{"formula": "RuNb3S6", "sg": "#182", "xc": "r²SCAN", "stiffness coefficient c11 [GPa]": 228, "stiffness coefficient c12 [GPa]": 67.0, "stiffness coefficient c13 [GPa]": 59.2, "stiffness coefficient c33 [GPa]": 194, "stiffness coefficient c44 [GPa]": 91.9}
{"formula": "C7H5O2Cl", "sg": "#2", "xc": "r2SCAN+rVV10", "stiffness coefficient c45 [GPa]": -7.3, "stiffness coefficient c46 [GPa]": -3.5, "stiffness coefficient c56 [GPa]": 0.7}
{"formula": "Sr2BiAlO6", "sg": "P21/c", "xc": "r²SCAN", "stiffness coefficient c44 [GPa]": 91.4, "stiffness coefficient c55 [GPa]": 96.1, "stiffness coefficient c66 [GPa]": 50.0, "stiffness coefficient c15 [GPa]": 2.1, "stiffness coefficient c25 [GPa]": 7.8, "stiffness coefficient c35 [GPa]": -9.3}
{"formula": "Y2HfO5", "sg": "#62", "xc": "r²SCAN", "stiffness coefficient c44 [GPa]": 87.0, "stiffness coefficient c55 [GPa]": 70.0, "stiffness coefficient c66 [GPa]": 85.6}
{"formula": "La3Y3MgS8", "sg": "#166", "xc": "r²SCAN", "stiffness coefficient c11 [GPa]": 134, "stiffness coefficient c12 [GPa]": 42.8, "stiffness coefficient c13 [GPa]": 61.1, "stiffness coefficient c33 [GPa]": 122, "stiffness coefficient c44 [GPa]": 62.5, "stiffness coefficient c14 [GPa]": -23.7}
{"formula": "Ta6NbW5", "sg": "#71", "xc": "r²SCAN", "stiffness coefficient c44 [GPa]": 57.3, "stiffness coefficient c55 [GPa]": 78.1, "stiffness coefficient c66 [GPa]": 60.6}
{"formula": "Y3ZnAl", "sg": "#63", "xc": "r²SCAN", "stiffness coefficient c11 [GPa]": 116, "stiffness coefficient c12 [GPa]": 45.7, "stiffness coefficient c13 [GPa]": 18.5, "stiffness coefficient c22 [GPa]": 79.4, "stiffness coefficient c23 [GPa]": 44.1, "stiffness coefficient c33 [GPa]": 111}
{"formula": "K2Ti4O9", "sg": "C2/m", "xc": "r²SCAN", "stiffness coefficient c44 [GPa]": 59.9, "stiffness coefficient c55 [GPa]": 42.8, "stiffness coefficient c66 [GPa]": 25.1, "stiffness coefficient c15 [GPa]": 4.2, "stiffness coefficient c25 [GPa]": 3.5, "stiffness coefficient c35 [GPa]": -32.5}
{"formula": "ZrVO4", "sg": "#14", "xc": "r2SCAN+U", "stiffness coefficient c44 [GPa]": 144, "stiffness coefficient c55 [GPa]": 93.0, "stiffness coefficient c66 [GPa]": 183, "stiffness coefficient c15 [GPa]": 40.1, "stiffness coefficient c25 [GPa]": -6.2, "stiffness coefficient c35 [GPa]": 15.9}
{"formula": "Ti3Pt4Sb4", "sg": "#121", "xc": "r²SCAN", "stiffness coefficient c11 [GPa]": 185, "stiffness coefficient c12 [GPa]": 111, "stiffness coefficient c13 [GPa]": 108, "stiffness coefficient c33 [GPa]": 180, "stiffness coefficient c44 [GPa]": 59.5, "stiffness coefficient c66 [GPa]": 66.0}
{"formula": "NdTa3O9", "sg": "#11", "xc": "r²SCAN", "stiffness coefficient c11 [GPa]": 261, "stiffness coefficient c12 [GPa]": 57.9, "stiffness coefficient c13 [GPa]": 123, "stiffness coefficient c22 [GPa]": 382, "stiffness coefficient c23 [GPa]": 36.6, "stiffness coefficient c33 [GPa]": 246}
{"formula": "CaAu2Sb", "sg": "#47", "xc": "r²SCAN", "stiffness coefficient c44 [GPa]": 39.6, "stiffness coefficient c55 [GPa]": 18.9, "stiffness coefficient c66 [GPa]": 18.7}
{"formula": "Y2MnCrO6", "sg": "#14", "xc": "r2SCAN+U", "stiffness coefficient c11 [GPa]": 298, "stiffness coefficient c12 [GPa]": 133, "stiffness coefficient c13 [GPa]": 153, "stiffness coefficient c22 [GPa]": 298, "stiffness coefficient c23 [GPa]": 137, "stiffness coefficient c33 [GPa]": 292}
{"formula": "Mn6FeCo5", "sg": "#71", "xc": "r²SCAN", "stiffness coefficient c11 [GPa]": 325, "stiffness coefficient c12 [GPa]": 116, "stiffness coefficient c13 [GPa]": 72.7, "stiffness coefficient c22 [GPa]": 267, "stiffness coefficient c23 [GPa]": 123, "stiffness coefficient c33 [GPa]": 325}
{"formula": "BaDy2CuO5", "sg": "#62", "xc": "r²SCAN", "stiffness coefficient c11 [GPa]": 248, "stiffness coefficient c12 [GPa]": 81.8, "stiffness coefficient c13 [GPa]": 95.4, "stiffness coefficient c22 [GPa]": 301, "stiffness coefficient c23 [GPa]": 71.2, "stiffness coefficient c33 [GPa]": 195}
{"formula": "CrRuIr2", "sg": "Pmm2", "xc": "r²SCAN", "stiffness coefficient c11 [GPa]": 589, "stiffness coefficient c12 [GPa]": 128, "stiffness coefficient c13 [GPa]": 168, "stiffness coefficient c22 [GPa]": 548, "stiffness coefficient c23 [GPa]": 154, "stiffness coefficient c33 [GPa]": 582}
{"formula": "FeCo2", "sg": "#12", "xc": "r²SCAN", "stiffness coefficient c46 [GPa]": 27.8}
{"formula": "ScVFe4", "sg": "#216", "xc": "r²SCAN", "stiffness coefficient c11 [GPa]": 205, "stiffness coefficient c12 [GPa]": 88.6, "stiffness coefficient c44 [GPa]": 89.5}
{"formula": "ZnMnF4", "sg": "#14", "xc": "r2SCAN+U", "stiffness coefficient c46 [GPa]": -20.7}
{"formula": "Sr6ZnBi2", "sg": "#189", "xc": "r2SCAN+rVV10", "stiffness coefficient c11 [GPa]": 45.7, "stiffness coefficient c12 [GPa]": 19.5, "stiffness coefficient c13 [GPa]": 17.0, "stiffness coefficient c33 [GPa]": 39.6, "stiffness coefficient c44 [GPa]": 22.0}
{"formula": "MgNiIrIn", "sg": "#216", "xc": "r²SCAN", "stiffness coefficient c11 [GPa]": 168, "stiffness coefficient c12 [GPa]": 132, "stiffness coefficient c44 [GPa]": 93.8}
{"formula": "CaBiCrO5", "sg": "#14", "xc": "r2SCAN+U", "stiffness coefficient c44 [GPa]": 31.4, "stiffness coefficient c55 [GPa]": 45.1, "stiffness coefficient c66 [GPa]": 17.2, "stiffness coefficient c15 [GPa]": -2.4, "stiffness coefficient c25 [GPa]": 1.7, "stiffness coefficient c35 [GPa]": -10.9}
{"formula": "Ta2Nb6W", "sg": "#2", "xc": "r²SCAN", "stiffness coefficient c24 [GPa]": -1.3, "stiffness coefficient c25 [GPa]": -11.6, "stiffness coefficient c26 [GPa]": -7.9, "stiffness coefficient c34 [GPa]": -1.7, "stiffness coefficient c35 [GPa]": 12.1, "stiffness coefficient c36 [GPa]": 6.9}
{"formula": "Be2Sn2As3P", "sg": "C2", "xc": "r²SCAN", "stiffness coefficient c44 [GPa]": 61.0, "stiffness coefficient c55 [GPa]": 44.3, "stiffness coefficient c66 [GPa]": 60.2, "stiffness coefficient c15 [GPa]": -11.4, "stiffness coefficient c25 [GPa]": -1.2, "stiffness coefficient c35 [GPa]": 11.3}
{"formula": "Sc3CuSi3", "sg": "C2/m", "xc": "r²SCAN", "stiffness coefficient c44 [GPa]": 91.2, "stiffness coefficient c55 [GPa]": 71.7, "stiffness coefficient c66 [GPa]": 74.9, "stiffness coefficient c15 [GPa]": 1.9, "stiffness coefficient c25 [GPa]": 3.5, "stiffness coefficient c35 [GPa]": 1.4}
{"formula": "Zr4MoIr3", "sg": "I4/mmm", "xc": "r²SCAN", "stiffness coefficient c11 [GPa]": 303, "stiffness coefficient c12 [GPa]": 160, "stiffness coefficient c13 [GPa]": 128, "stiffness coefficient c33 [GPa]": 332, "stiffness coefficient c44 [GPa]": 66.0, "stiffness coefficient c66 [GPa]": 77.0}
{"formula": "KNaV2O6", "sg": "#15", "xc": "r²SCAN", "stiffness coefficient c44 [GPa]": 16.7, "stiffness coefficient c55 [GPa]": 19.3, "stiffness coefficient c66 [GPa]": 28.0, "stiffness coefficient c15 [GPa]": 0.1, "stiffness coefficient c25 [GPa]": -2.3, "stiffness coefficient c35 [GPa]": 7.0}
{"formula": "Sr3Rh4Sb4", "sg": "Immm", "xc": "r²SCAN", "stiffness coefficient c11 [GPa]": 140, "stiffness coefficient c12 [GPa]": 41.6, "stiffness coefficient c13 [GPa]": 94.1, "stiffness coefficient c22 [GPa]": 88.0, "stiffness coefficient c23 [GPa]": 54.7, "stiffness coefficient c33 [GPa]": 144}
{"formula": "DyTc2", "sg": "#194", "xc": "r²SCAN", "remark": "elastically unstable", "stiffness coefficient c11 [GPa]": 187, "stiffness coefficient c12 [GPa]": 194, "stiffness coefficient c13 [GPa]": 149, "stiffness coefficient c33 [GPa]": 233, "stiffness coefficient c44 [GPa]": 4.0}
{"formula": "C11H14N2O2", "sg": "C2/c", "xc": "r2SCAN+rVV10", "stiffness coefficient c46 [GPa]": -0.8}
{"formula": "Pd6GeSi2", "sg": "#189", "xc": "r²SCAN", "stiffness coefficient c11 [GPa]": 225, "stiffness coefficient c12 [GPa]": 176, "stiffness coefficient c13 [GPa]": 163, "stiffness coefficient c33 [GPa]": 188, "stiffness coefficient c44 [GPa]": 94.3}
{"formula": "Co(VO)2(PO4)2", "sg": "#14", "xc": "r2SCAN+U", "stiffness coefficient c44 [GPa]": 71.6, "stiffness coefficient c55 [GPa]": 50.3, "stiffness coefficient c66 [GPa]": 62.4, "stiffness coefficient c15 [GPa]": 16.0, "stiffness coefficient c25 [GPa]": -1.7, "stiffness coefficient c35 [GPa]": 0.7}